compound; symmetry; system; method; result
NiCu; No. 129; Cu 2p core level, reference: copper, in space group 225; DFT (r2SCAN); "Fermi-level-referenced binding energy (BE) 932.65 eV; core-level shift -0.05 eV; initial-state component of the XPS chemical shift 0.01 eV; screening contribution to the core-level shift -0.05 eV"
Sc11Ge10; No. 139; Sc 2p core level, reference: scandium, in space group 194; DFT (r2SCAN); "Fermi-level-referenced binding energy (BE) 398.71 eV; core-level shift 0.41 eV; initial-state component of the XPS chemical shift 0.28 eV; screening contribution to the core-level shift 0.13 eV"
Ru7IrO16; No. 71; O 1s core level, reference: IrO2, in space group 136; DFT (r2SCAN); "Fermi-level-referenced binding energy (BE) 529.34 eV; core-level shift -0.66 eV; initial-state component of the XPS chemical shift -0.60 eV; screening contribution to the core-level shift -0.05 eV"
σ-Nb2Al; -; Al 2p core level, reference: aluminium, in space group 225; DFT (r2SCAN); "Fermi-level-referenced binding energy (BE) 71.52 eV; core-level shift -1.18 eV; initial-state component of the XPS chemical shift -1.51 eV; screening contribution to the core-level shift 0.33 eV"
rock-salt YSb; -; Y 3d core level, reference: yttrium, in space group 194; DFT (r2SCAN); "Fermi-level-referenced binding energy (BE) 156.66 eV; core-level shift 0.86 eV; initial-state component of the XPS chemical shift 0.39 eV; screening contribution to the core-level shift 0.47 eV"
TaZn2; P63/mmc; Ta 4f7/2 core level; hybrid DFT (HSE06); Fermi-level-referenced binding energy (BE) 21.81 eV
Pm7AgCl12; No. 148; Ag 3d core level, reference: silver, in space group 225; DFT (r2SCAN); "Fermi-level-referenced binding energy (BE) 368.90 eV; core-level shift 0.60 eV; initial-state component of the XPS chemical shift 1.10 eV; screening contribution to the core-level shift -0.49 eV"
Ti2GeSi3; No. 20; Si 2p3/2 core level; hybrid DFT (HSE06); Fermi-level-referenced binding energy (BE) 99.01 eV
CaMn3V4O12; C2/m; Ca 2p core level, reference: calcium, in space group 225; DFT (r2SCAN); "Fermi-level-referenced binding energy (BE) 346.30 eV; core-level shift 0.10 eV; initial-state component of the XPS chemical shift -1.60 eV; screening contribution to the core-level shift 1.70 eV"
L12 TaCo3; -; Co 2p core level, reference: CoTe2, in space group 164; DFT (r2SCAN); "Fermi-level-referenced binding energy (BE) 778.08 eV; core-level shift 0.02 eV; initial-state component of the XPS chemical shift 0.36 eV; screening contribution to the core-level shift -0.34 eV"